La₃Co₃In (space group Cmcm, #63) / DFT (r2SCAN) / minimum Co–Co interatomic distance 2.25 Å / nearest-neighbour Co–In distance 2.79 Å / nearest-neighbour La–Co distance 2.96 Å
NbFeRh₆ (space group P4/mmm, #123) / DFT (r2SCAN) / minimum Rh–Rh interatomic distance 2.67 Å / nearest-neighbour Fe–Rh distance 2.69 Å / nearest-neighbour Nb–Rh distance 2.71 Å
C20H16Cd2N10O16 (space group P-1) / r2SCAN+rVV10 / nearest-neighbour Cd–O distance 2.28 Å
Ba₂GaSiP (space group P2₁/m, #11) / r2SCAN+rVV10 / nearest-neighbour Ga–P distance 2.29 Å / nearest-neighbour Ga–Si distance 2.50 Å / nearest-neighbour Ba–P distance 3.07 Å
Rb3LaDy2Te6 (space group C2/m) / r2SCAN+rVV10 / nearest-neighbour Dy–Te distance 3.10 Å / nearest-neighbour La–Te distance 3.22 Å / nearest-neighbour Rb–Te distance 3.56 Å
Pd₂InF₈ (space group C2/m, #12) / r2SCAN+rVV10 / nearest-neighbour Pd–F distance 1.95 Å / nearest-neighbour In–F distance 2.06 Å
SmCdB5O10 (space group P21/c) / DFT (r2SCAN) / nearest-neighbour B–O distance 1.35 Å / nearest-neighbour Cd–O distance 2.21 Å / nearest-neighbour Sm–O distance 2.37 Å
C₅H₃NI₂ (space group Fmm2, #42) / r2SCAN+rVV10 / nearest-neighbour C–H distance 1.08 Å / nearest-neighbour C–N distance 1.32 Å / nearest-neighbour C–I distance 2.12 Å
NiPtAl2 (space group P4/mmm) / DFT (r2SCAN) / nearest-neighbour Ni–Al distance 2.59 Å / nearest-neighbour Pt–Al distance 2.59 Å
Ba₂Ge₂Si (space group C2/m, #12) / DFT (r2SCAN) / nearest-neighbour Ge–Si distance 2.35 Å / minimum Ge–Ge interatomic distance 2.54 Å / nearest-neighbour Ba–Ge distance 3.37 Å
Ti6Ni16Si7 (space group Fm-3m) / DFT (r2SCAN) / nearest-neighbour Ni–Si distance 2.26 Å / nearest-neighbour Ti–Ni distance 2.63 Å
C₆H₄N₂S₄ (space group P2₁/c, #14) / r2SCAN+rVV10 / nearest-neighbour C–H distance 1.08 Å / nearest-neighbour C–N distance 1.29 Å / nearest-neighbour C–S distance 1.73 Å